DFT results

surface with H3C–Si(O)–O–Si(O)(O)–NH2 dimers, strained by +0.5% by DFT-PBE => energy cost of strain and steric crowding 0.98 eV per dimer, ionisation energy 4.01 eV
HO–Si(NH)–S–Si–SH dimers at +2% strain by DFT-PBE => energy cost of strain and steric crowding 1.15 eV per dimer
H2N–Si–NH–Si–H dimer under +1.5% strain by DFT-PBE => energy cost of strain and steric crowding -0.02 eV per dimer
NC–Si–Si(NH)–CH3 surface dimer under −0.8% strain by DFT-PBE => energy cost of strain and steric crowding 1.17 eV per dimer, ionisation energy 5.56 eV